| Crystal | Symmetry | Functional | Result |
|---|---|---|---|
| Nb3Mn2Pd | I41/amd | r2SCAN | unit cell volume (Z = 8) 784.3 Å³; volume per atom 16.34 Å³ |
| PbSb₂(AsPO₇)₂(PO₄)₂ | R-3, No. 148 | r²SCAN+rVV10 | unit-cell volume (hexagonal axes) 1256 Å³; number of atoms in the cell 93 |
| SbPS4 | P3m1 | PBE+D3(BJ) | conventional cell volume 121.3 Å³; number of formula units Z 1; volume per atom 20.21 Å³ |
| UPSe | P4/nmm, No. 129 | HSE06 | unit cell volume (Z = 2) 127.5 Å³ |
| CoZn3 | I4/mmm | PET-OMat-S (machine-learned potential) | volume of the unit cell (Z = 2) 104.9 Å³ |
| rutile GeO₂ | - | r²SCAN+D3(BJ)-ATM | unit cell volume 55.56 Å³; number of formula units Z 2 |
| Mo₆SbS₈ | R-3, No. 148 | PBEsol | volume of the conventional unit cell (hexagonal axes, Z = 3) 797.0 Å³ |
| Cu₃AsS₃ | R3c, No. 161 | PET-MAD-S 1.6 (machine-learned potential) | volume of the unit cell (hexagonal axes, Z = 6) 756.0 Å³; volume per atom 18.00 Å³ |
| Tl₃TaS₄ | I-43m, No. 217 | HSE06 | volume of the unit cell 475.2 Å³; number of formula units Z 2; volume per atom 29.70 Å³ |
| Sr₄FeScO₈ | P4/mmm, No. 123 | r2SCAN | conventional cell volume 195.9 Å³; number of atoms in the cell 14 |
| C₁₀H₇BrN₂ | P2₁/c, No. 14 | r²SCAN+rVV10 | volume of the conventional unit cell 846.4 Å³; number of atoms in the cell 80 |
| MnScAlS2Se2 | P1 | HSE06 | volume of the unit cell 183.7 Å³; number of atoms in the cell 7; volume per atom 26.24 Å³ |
| rhombohedral BiFeO₃ | - | HSE06 | unit cell volume (hexagonal axes) 376.5 Å³; number of atoms in the cell 30; volume per atom 12.55 Å³ |
| Ag2ZnSiS2Se2 | C2 | r²SCAN+SOC | unit-cell volume (Z = 2) 356.8 Å³; volume per atom 22.30 Å³ |
| Eu₃Mg₄Y | P4/mmm, No. 123 | PBEsol | volume of the unit cell 235.0 Å³; number of atoms in the cell 8 |
| Na₂O | Fd-3m, No. 227 | r2SCAN | unit cell volume 981.9 Å³; number of formula units Z 8 |